Computed values

Compound & Symmetry & Case & Functional & Remark & net magnetic moment μ [Bohr magnetons per atom] & expt. \\
\hline
ZrFe2B4 & Immm & lattice fixed to that of TaFe2B4 & GGA-PBEsol & - & 0.32 & - \\
Fe2Al3 & P-3m1 & - & optB88-vdW & not the ground state & 0.69 & - \\
NiCrSe4 & C2/m & - & r2SCAN+rVV10 & - & 0.00 & - \\
rhombohedral LaFeO3 & - & +2% uniaxial strain parallel to [11-20] & GGA-PBEsol & doubtful: the cells may differ in a second way, such as a distortion that only some of them made, so their differences needn't come from the stated change & 0.60 & unstrained LaFeO3 (orthorhombic perovskite, Pnma): saturation moment per atom = 0.0088 μB (single crystal, in a saturating field, weak ferromagnetic moment of canted antiferromagnet) \\